Computed values

PW91 predicts that InAuAgSb (P3m1, No. 156) has a DOS within ~0.2 eV of EF of 0.366 states/eV per atom and an average Fermi velocity of 9.113 10⁵ m/s.
DFT-PBEsol gives AgCuAl (P3m1, No. 156) (on the lattice of NiCuAl) a DOS within ~0.2 eV of EF of 0.257 states/eV per atom, an average Fermi velocity of 9.435 10⁵ m/s, a ħω_p (directional average) of 7.859 eV, an intraband plasma energy for polarisation parallel to the basal plane of 7.414 eV, an ωp ∥ c of 8.681 eV and a (ρλ)_avg over directions of 8.679 10⁻¹⁶ Ω m².
TPSS predicts that YB₆ (Pm-3m, No. 221) has a DOS within ~0.2 eV of EF of 0.120 states/eV per atom.
DFT-PBE predicts that LiBi (P4/mmm) has a DOS within ~0.2 eV of EF of 0.335 states/eV per atom and an average Fermi velocity of 12.67 10⁵ m/s.
WC gives a (110) film of LaSe (about 8 Å thick, with Lu for the outermost La) a DOS within ~0.2 eV of EF of 0.647 states/eV per atom.
optB88-vdW predicts that CsCl-type RhGa has a DOS within ~0.2 eV of EF of 0.423 states/eV per atom and an average Fermi velocity of 4.508 10⁵ m/s.
DFT-PBE gives HfNbCN (P3m1, No. 156) a DOS within ~0.2 eV of EF of 0.174 states/eV per atom and an average Fermi velocity of 4.662 10⁵ m/s.
AM05 gives CaF2-type CoSi₂ (at 2 GPa) a DOS within ~0.2 eV of EF of 0.333 states/eV per atom, an average Fermi velocity of 7.615 10⁵ m/s, a ħω_p (directional average) of 6.518 eV and a (ρλ)_avg over directions of 9.132 10⁻¹⁶ Ω m². Experimentally, CoSi2 (Fm-3m) at ambient pressure has a plasma energy of 5.8 eV (optical).
DFT-PBEsol gives MoW₂ (Immm, No. 71) a DOS within ~0.2 eV of EF of 0.805 states/eV per atom and an average Fermi velocity of 6.299 10⁵ m/s.
revPBE predicts that a (101) slab of φ-AgIn₂ (8.7 Å film) (remark: doubtful) has a DOS within ~0.2 eV of EF of 0.327 states/eV per atom.
DFT-PBE gives A15 Mo₃Si (on the lattice of Mo3Ge) a DOS within ~0.2 eV of EF of 0.507 states/eV per atom.
DFT-PBEsol gives ordered Ta₀.₄Nb₀.₆ (R-3m, No. 166) a DOS within ~0.2 eV of EF of 1.294 states/eV per atom, a Voigt–Reuss–Hill shear modulus of 52.41 GPa, an aggregate Young's modulus Y (VRH) of 144.2 GPa, an elastic constant C11 of 257.1 GPa, an elastic constant C12 of 158.7 GPa and an elastic constant C13 of 159.6 GPa.
DFT-PBEsol predicts that Ta₂MoN₃ (P-62m, No. 189) has a DOS within ~0.2 eV of EF of 0.599 states/eV per atom, a Voigt–Reuss–Hill shear modulus of 143.0 GPa, an aggregate Young's modulus Y (VRH) of 375.2 GPa, an elastic constant C11 of 484.0 GPa, an elastic constant C12 of 273.9 GPa and an elastic constant C13 of 210.8 GPa.
DFT (LDA) gives ZrCl₂ (Fm-3m, No. 225) a DOS within ~0.2 eV of EF of 1.585 states/eV per atom, an average Fermi velocity of 1.717 10⁵ m/s, a ħω_p (directional average) of 2.884 eV and a (ρλ)_avg over directions of 11.38 10⁻¹⁶ Ω m².
DFT (LDA) gives YC2 (P6/mmm) a DOS within ~0.2 eV of EF of 0.376 states/eV per atom.
DFT-PBEsol predicts that TiTaGe₂ (P4/mmm, No. 123) has a DOS within ~0.2 eV of EF of 0.778 states/eV per atom, a ħω_p (directional average) of 6.143 eV, an intraband plasma energy for polarisation parallel to the basal plane of 6.441 eV, an ωp ∥ c of 5.498 eV, a (ρλ)_avg over directions of 7.726 10⁻¹⁶ Ω m² and a basal-plane ρλ of 7.204 10⁻¹⁶ Ω m².